DFT results

formula & space group & system & theory & remark & result \\
\hline
tetragonal Zn₂Cd₂RbAs₃ & P-4m2, tetragonal & - & PBEsol & - & theoretical band gap Eg 0.21 eV \\
monoclinic Pt₅Ta & C2/m, monoclinic & -1.5% equibiaxial strain in (001) & MACE-MPA-0 (machine-learned potential) & without LO-TO splitting & maximum zone-center phonon frequency (no LO-TO splitting) 165 cm⁻¹ \\
cubic GaRhNb₆ & Pm-3, cubic & - & r²SCAN & - & Nb 4d contribution to N(EF) in states per eV per Nb atom 1.17; Rh 4d contribution to N(EF) in states per eV per Rh atom 0.62; Ga 4s contribution to N(EF) in states per eV per Ga atom 0.044; Ga 4p contribution to N(EF) in states per eV per Ga atom 0.20 \\
tetragonal Zn₅AuPt₂ & I4/mmm, tetragonal & - & r²SCAN & - & imaginary part of the dielectric constant due to interband transitions at 0.5 eV 80; imaginary part of the dielectric constant due to interband transitions at 0.75 eV 41; imaginary part of the dielectric constant due to interband transitions at 1 eV 27; imaginary part of the dielectric constant due to interband transitions at 1.25 eV 30; imaginary part of the dielectric constant due to interband transitions at 1.5 eV 18; imaginary part of the dielectric constant due to interband transitions at 2 eV 8.3 \\